Calculated properties

Calculations on Sb2SiS6 (Fdd2) with r2SCAN+rVV10 yield a conventional cell volume (72 atoms) of 1914 Å³.
Calculations on Sc2NiIr (Fm-3m) with r²SCAN yield a unit cell volume (16 atoms) of 258.4 Å³.
Calculations on Y2In3N5 (P3m1) with r²SCAN yield a volume of the unit cell of 1219 Å³, a number of formula units Z of 8 and a volume per atom of 15.24 Å³.
With r2SCAN+U, we obtain for MnV4O5 (Cm) a volume of the conventional unit cell of 219.0 Å³ and a number of formula units Z of 2.
Calculations on PtPbBiO6 (P312) with HSE03 yield a unit-cell volume of 123.7 Å³ and a number of formula units Z of 1.
Calculations on BiSc2Se5 (C2/m) with r2SCAN+rVV10 yield a unit cell volume (Z = 4) of 832.0 Å³.
Calculations on MgAg2TeSe4 (Cmmm) with r²SCAN yield a unit cell volume (Z = 2) of 359.4 Å³ and a volume per atom of 22.46 Å³.
With HSE12s, we obtain for AuSnAs (P3m1) a unit cell volume (Z = 1) of 65.02 Å³.